Calculated properties

formula & space group & functional & result \\
\hline
Ti3V3C4 & No. 156 & DFT (PBEsol) & unit cell volume 110.9 Å³; number of formula units Z 1 \\
Ba2Mg2As2O & No. 194 & DFT (PBEsol) & cell volume V 340.9 Å³; number of atoms in the cell 14 \\
Pt4NiCu5 & No. 123 & DFT (PBEsol) & volume of the unit cell 128.0 Å³; number of atoms in the cell 10 \\
Pd2CuIn & P3m1 & DFT (PBEsol) & volume of the unit cell (12 atoms) 189.7 Å³ \\
Mg8S4Se3Te & No. 156 & PET-OMat-S+D3(BJ) (machine-learned potential) & unit cell volume 396.2 Å³; number of atoms in the cell 16 \\
Ru2P2S & No. 12 & r2SCAN+rVV10 & conventional cell volume (Z = 4) 294.0 Å³ \\
Hf2CrZn & No. 123 & DFT (PBEsol) & cell volume (4 atoms) 66.95 Å³ \\
Ag2GaInO4 & No. 164 & PET-MAD-S 1.6 (machine-learned potential) & unit cell volume (8 atoms) 106.6 Å³ \\
Cd6S2Se3Te & No. 156 & PET-OMat-S (machine-learned potential) & cell volume (12 atoms) 355.4 Å³; volume per atom 29.62 Å³ \\
Ti3Cu2C2 & No. 166 & DFT (r2SCAN) & unit cell volume (hexagonal axes) 255.4 Å³; number of atoms in the cell 21 \\
SrCaSSe & No. 160 & AM05 & unit cell volume (hexagonal axes) 316.2 Å³; number of formula units Z 3 \\
CoPSe3 & No. 148 & rev-vdW-DF2 & cell volume (hexagonal axes, 30 atoms) 595.0 Å³ \\
LuY & No. 187 & DFT (PBEsol) & cell volume V 58.92 Å³; number of atoms in the cell 2 \\
NaScHfO4 & No. 26 & DFT (r2SCAN) & conventional cell volume (28 atoms) 337.7 Å³ \\
RuSi2 & No. 225 & DFT (PBE) & cell volume V 184.0 Å³; number of atoms in the cell 12 \\
LaPtSn & No. 36 & DFT (r2SCAN) & unit cell volume 595.2 Å³; number of atoms in the cell 24 \\